First-principles data

Crystal, Symmetry, System, observed, Method, Remark, E_f [eV atom⁻¹]
monoclinic K3LuBr6, "C2/m, #12", -, -, rev-vdW-DF2, -, -2.10
orthorhombic Pb3Y2Sn3S12, "Pmc21, #26", -, -, r2SCAN, -, -1.02
trigonal B3As2N, "P3m1, #156", -, -, PBEsol, -, 0.13
Ag3NbTe4, P-43m, -, -, r²SCAN+rVV10, -, -0.25
rhombohedral Ni2GaGeO6, "R3, #146", -, -, r²SCAN+U, -, -1.58
δ-diyttrium trisulfide, -, -, formation enthalpy = -1180 kJ/mol (298 K), rev-vdW-DF2, -, -2.22
monoclinic Cd5HgTe6, "C2, #5", -, -, TM, doubtful: it includes the strain energy of another functional's geometry, -0.28
rhombohedral Co2Fe3Nb(PO4)6, "R3, #146", -, -, r²SCAN+U, -, -2.28
orthorhombic Ag4Zn, "Immm, #71", -, -, r2SCAN, -, 0.00
monoclinic LiAgZrSe3, "P21/m, #11", -, -, r2SCAN, -, -1.15
orthorhombic Sr2ScAlO5, "Ima2, #46", -, -, r2SCAN, -, -3.40
rhombohedral Zn7O6S, "R3, #146", -, -, r2SCAN, -, -1.50
tetragonal BaSrOTe, "P4/nmm, #129", "m/n superlattice, m = 1, n = 1", -, HSE06, -, -2.38
SiTe2, Pa-3, -, -, BEEF-vdW, -, 0.27
2H-MoSSe, -, -, -, r²SCAN+D3(BJ), -, -0.90
Ag2HgI4, I-42m, -, -, rVV10, -, -0.51